Computed values

crystal  symmetry  method  result  experiment
Bi2 O1 Se2  Cmc21, no. 36  r2SCAN+rVV10  field gradient Vzz (O) -7.42 ×10²¹ V/m²; field gradient's asymmetry (O) 0.28; quadrupole coupling size (O) 4.59 MHz; highest NQR line (O) 1.36 MHz  -
O4 Ti1 Zn2  P4122, no. 91  PBEsol  formation energy -2.2 eV per atom  formation enthalpy -1649.8 kJ/mol (tetragonal, 298 K)